compound  symmetry  case  theory  third-order force as a percentage of the second-order force for classical thermal displacements  % of heat-carrying phonon scattering from 4ph processes  coherence contribution to lattice thermal conductivity in percent
Zn$_3$Al$_2$SeS$_5$  R3  temp. 300 K  r2SCAN meta-GGA  19  9  1
MgNiO$_2$  P4/mmm  temp. 600 K  r2SCAN+U  21  15  2